{"compound": "Ti₆O₂N", "space_group": "#162", "method": "phonons alone in r2SCAN, at 300 K", "electron MFP at 300 K (r²SCAN, incl. SOC correction if any) [nm]": 2.0, "electron-phonon resistivity ρe-ph at T = 300 K [μΩ cm]": 88.02}
{"compound": "La₂Pd₄Si₃P", "space_group": "#99", "method": "phonons alone in r2SCAN, at 300 K", "electron MFP at 300 K (r²SCAN, incl. SOC correction if any) [nm]": 6.2, "electron-phonon resistivity ρe-ph at T = 300 K [μΩ cm]": 24.23}
{"compound": "A15 Mo3Al", "space_group": "Pm-3n", "method": "phonons alone in r2SCAN, at 300 K", "electron MFP at 300 K (r²SCAN, incl. SOC correction if any) [nm]": 7.3, "electron-phonon resistivity ρe-ph at T = 300 K [μΩ cm]": 21.40, "lab value": "resistivity 45.9 μΩ cm (293 K)"}
{"compound": "Sc₄GaS₂", "space_group": "#63", "method": "phonons alone in r2SCAN, at 300 K", "electron MFP at 300 K (r²SCAN, incl. SOC correction if any) [nm]": 2.6, "electron-phonon resistivity ρe-ph at T = 300 K [μΩ cm]": 90.91}
{"compound": "Ca2LaGa4", "space_group": "Immm", "method": "phonons alone in r2SCAN, at 300 K", "electron MFP at 300 K (r²SCAN, incl. SOC correction if any) [nm]": 4.5, "electron-phonon resistivity ρe-ph at T = 300 K [μΩ cm]": 57.77}
{"compound": "Ni3Ga2Al", "space_group": "P-3m1", "method": "phonons alone in r2SCAN, at 300 K", "electron MFP at 300 K (r²SCAN, incl. SOC correction if any) [nm]": 11.1, "resistivity due to phonon scattering at 300 K, calculated with the r2SCAN functional and any correction for spin-orbit interaction [μΩ cm]": 8.83}